First-principles data

PBE+D3 predicts that the neutral point defect Va(P) (site 1 of 6) in monoclinic InGa2Al3P6 (Cm) (36-atom supercell, elemental reference states) (remark: doubtful: it includes the strain energy of another functional's geometry) has a formation energy of 2.49 eV.

r2SCAN meta-GGA predicts that the neutral point defect Ga(i) in monoclinic InGaAl4N6 (Cm) (24-atom supercell, elemental reference states) has a formation energy of 8.54 eV.